DFT results

Task: estimate the r²SCAN+D3(BJ) result for LuYO3 in P21/m.
Answer: conventional cell volume 158.9 Å³, number of atoms in the cell 10 and volume per atom 15.89 Å³

Q: What does r²SCAN+rVV10 give for K₆ZnBi₅ in No. 59?
A: The conventional cell volume (Z = 2) is 955.9 Å³.

Task: estimate the DFT-r2SCAN result for W₈Al₃Ga in No. 71.
Answer: conventional cell volume 372.3 Å³ and number of formula units Z 2

Task: estimate the DFT-r2SCAN result for Ti₃Nb₃C₂As₂ in No. 8.
Answer: conventional cell volume 284.2 Å³ and number of formula units Z 2

Task: estimate the MS0 result for CsRbAgBi in Ama2.
Answer: conventional cell volume 686.0 Å³ and number of formula units Z 4

Task: estimate the DFT-r2SCAN result for Ti₂Nb₅Rh in No. 55.
Answer: conventional cell volume (Z = 2) 272.8 Å³

Task: estimate the rev-vdW-DF2 result for Ba₂SbNbO₆ in No. 25.
Answer: conventional cell volume 151.8 Å³ and number of atoms in the cell 10

Task: estimate the EAM (force field) result for Co₃Cu in No. 44.
Answer: conventional cell volume (8 atoms) 90.27 Å³

Task: estimate the DFT (LDA) result for ordered Mg₀.₇₅Cd₀.₂₅Te in No. 215.
Answer: conventional cell volume 263.7 Å³ and number of atoms in the cell 8

Q: What does MACE-MPA-0+D3(BJ) (machine-learned potential) give for HfSeH₂ in No. 166?
A: The conventional cell volume (hexagonal axes) is 295.6 Å³ and the number of atoms in the cell is 24.

Task: estimate the DFT-HSE06 result for chalcopyrite LiInSe₂.
Answer: conventional cell volume 421.1 Å³, number of formula units Z 4 and volume per atom 26.32 Å³

Q: What does DFT-PBE give for Mg₃AlGaO₆ in No. 160?
A: The conventional cell volume (hexagonal axes, Z = 3) is 374.8 Å³.